Simulation summary

Formula; Symmetry; Method; Remark; Result
ZrAsTe; Immm, No. 71; r²SCAN+rVV10; -; "unit cell volume 285.6 Å³; number of formula units Z 4"
MgAl4; P63/mmc, No. 194; r²SCAN+rVV10; -; volume of the conventional unit cell (10 atoms) 170.1 Å³
strontium zirconate (SrZrO3); Pnma, No. 62; vdW-DF2; -; "conventional cell volume 294.4 Å³; number of formula units Z 4"
YCu26; Fm-3m, No. 225; r2SCAN; -; "unit cell volume 1300 Å³; number of formula units Z 4; volume per atom 12.04 Å³"
nickel oxide (NiO); P42/mmc, No. 131; PBEsol; -; "unit cell volume 38.39 Å³; number of formula units Z 2"
2H-YCuO2; P63/mmc, No. 194; PET-OMat-S (machine-learned potential); -; conventional cell volume (Z = 2) 124.5 Å³
iron selenide (FeSe); P4/nmm, No. 129; rev-vdW-DF2; doubtful; "unit cell volume 72.52 Å³; number of atoms in the cell 4"
Ag4MgGe; P-6m2, No. 187; PW91; -; "conventional cell volume (Z = 1) 109.0 Å³; volume per atom 18.17 Å³"
Ti5V2; I4/mmm, No. 139; PBEsol; -; volume of the conventional unit cell (14 atoms) 218.2 Å³
Zr5MnBi3; P-62m, No. 189; r2SCAN; -; "unit cell volume (Z = 2) 401.8 Å³; volume per atom 22.32 Å³"
Ta2NbBr2Cl5; C2/m; r²SCAN+rVV10; -; "volume of the conventional unit cell 942.0 Å³; number of formula units Z 4"
CoCu2In2; P3m1; optPBE-vdW; -; "unit cell volume (5 atoms) 85.03 Å³; volume per atom 17.01 Å³"